1. LiLuW2O8 in P2/c, at 300 K: r2SCAN meta-GGA κL 2.4 W/m-K, κL (isotopically pure) 2.4 W/m-K, κph with boundary scattering for 100 nm grains 2.0 W/m-K, thermal diffusivity due to phonons 0.94 mm²/s, volumetric heat capacity at constant volume 2.58 MJ/(m³ K), heat-capacity-weighted anharmonic linewidth-to-frequency ratio in percent 3.1
2. Co2Pd2O7 in #227, T/K = 600: r2SCAN+U (remark: metallic, and in good metals electrons carry most of the heat; the lattice part leaves out scattering by electrons, so may be too high) κL 3.6 W/m-K, κL (isotopically pure) 3.6 W/m-K, κph with boundary scattering for 100 nm grains 3.1 W/m-K, thermal diffusivity due to phonons 0.97 mm²/s, volumetric heat capacity at constant volume 3.77 MJ/(m³ K), heat-capacity-weighted anharmonic linewidth-to-frequency ratio in percent 5.4
3. BaY2Ge3O10 in #11, T/K = 600: r2SCAN meta-GGA lattice thermal conductivity along the a axis 1.9 W/m-K, phonon thermal conductivity along b 1.6 W/m-K, c-axis lattice thermal conductivity 1.9 W/m-K
4. MgZnSi2P4 in #82, T/K = 300: r2SCAN meta-GGA lattice thermal conductivity along the a axis 19 W/m-K, phonon thermal conductivity along b 19 W/m-K, c-axis lattice thermal conductivity 20 W/m-K
5. hafnium(IV) fluoride in #14, T/K = 300: r2SCAN meta-GGA κL 4.7 W/m-K, κL (isotopically pure) 4.7 W/m-K, κph with boundary scattering for 100 nm grains 3.6 W/m-K, thermal diffusivity due to phonons 1.6 mm²/s, volumetric heat capacity at constant volume 2.89 MJ/(m³ K), heat-capacity-weighted anharmonic linewidth-to-frequency ratio in percent 2.4
6. Cu2B2Se3S in C2, at 300 K: r2SCAN meta-GGA lattice thermal conductivity along the a axis 7.5 W/m-K, phonon thermal conductivity along b 6.8 W/m-K, c-axis lattice thermal conductivity 6.8 W/m-K
7. delafossite CuCoO2 in #166, T/K = 600: r2SCAN+U lattice thermal conductivity along the a axis 47 W/m-K, phonon thermal conductivity along b 47 W/m-K, c-axis lattice thermal conductivity 50 W/m-K
8. Ag2GeTeO6 in #163, T/K = 600: r2SCAN meta-GGA κL 1.3 W/m-K, κL (isotopically pure) 1.3 W/m-K, κph with boundary scattering for 100 nm grains 1.3 W/m-K, thermal diffusivity due to phonons 0.45 mm²/s, volumetric heat capacity at constant volume 2.99 MJ/(m³ K), heat-capacity-weighted anharmonic linewidth-to-frequency ratio in percent 7.0